Formula, Symmetry, System, Method, 589 nm refractive index with excitonic contributions included
NaBaOH, P4/nmm, -, HSE06+BSE, 2.130
YLuO3, "P2/m, no. 10", -, HSE06+BSE, 2.138
CaZnSiGeN4, I-4, "+2% biaxial strain in the (001) plane, other dimensions held", HSE06+BSE, 2.394
double perovskite ScBa2SbO6, -, +0.75% biaxial strain in the (001) plane, HSE06+BSE, 2.151